Calculated properties

When Sb4O(NO3)(PO4)3 in Cm is calculated with vdW-DF-cx, the unit cell volume (Z = 2) is 661.0 Å³.

When Bi1 Fe2 Na1 O6 in No. 146 is calculated with DFT (r2SCAN), the unit cell volume (hexagonal axes) is 326.6 Å³ and the number of atoms in the cell is 30.

We ran PBE+D3(BJ) on InGa3Se4 in P3m1 and found that its cell volume is 205.2 Å³ and its number of formula units Z is 1.

When Cu1 O2 Sc1 in No. 187 is calculated with DFT (LDA), the unit cell volume (4 atoms) is 46.54 Å³ and the volume per atom is 11.63 Å³.